According to r2SCAN, ZnRuO4 (P2/c) has a Ru–O nearest-neighbor distance of 1.79 Å and a Zn–O nearest-neighbor distance of 2.01 Å.
At the r2SCAN level, Ba4Pt3O9 (P1) shows an electron density-of-states effective mass of 4.9 mₑ, an effective conduction band density of states (300 K) of 2.7e+20 cm⁻³, an energy offset of the second conduction band from the first of 0.01 eV, a hole eff. mass of 6.0 mₑ, a density-of-states mass m_d* for holes of 6.4 mₑ and a N_V (300 K) of 4.1e+20 cm⁻³.
At the SOGGA level, L21 MnPd2In (+1.5% biaxial strain parallel to (001)) shows a lowest q = 0 optical phonon frequency ν_opt (minus sign if imaginary) of 119.4 cm⁻¹.
At the r2SCAN level, PbTi(BO3)2 (R-3) shows a hull distance of 12 meV atom⁻¹, an E_coh per atom of 6.27 eV/atom, a D_calc of 5.42 g/cm3 and a spin-orbit-corrected formation energy per atom of -2.544 eV/atom.
At the MS0 level, calcium metavanadate (CaV2O6) (C2/m) (uniaxially strained by -0.5% along [010]) (remark: doubtful) shows a CBM effective mass of 6.79 mₑ.
At the r2SCAN level, Sr4Zr4O11 (Pm) (at 300 K) shows a phonon thermal conductivity (κ_ph) of 2.5 W/mK, a lattice thermal conductivity without isotope scattering of 2.5 W/mK, a polycrystalline lattice thermal conductivity (100 nm grain size) of 2.1 W/mK, a thermal diffusivity due to phonons of 1.1 mm²/s, a volumetric heat capacity at constant volume of 2.36 MJ/(m³ K) and a C_v-weighted anharmonic phonon linewidth as % of frequency of 3.8.
At the r2SCAN level, Hf3Ni2Si3 (Cmcm) shows a bulk modulus B of 180 GPa.
According to r²SCAN+rVV10, Rb2AgNbTe4 (Fddd) has an EFG V_zz (Nb) of -1.51 ×10²¹ V/m², a (V_xx − V_yy)/V_zz at the Nb site of 0.34, an absolute value of the nuclear quadrupole coupling constant of niobium of 11.7 MHz, a Nb NQR frequency ν_NQR (highest line) of 1.93 MHz, an EFG V_zz (Te) of 13.4 ×10²¹ V/m² and a (V_xx − V_yy)/V_zz at the Te site of 0.51.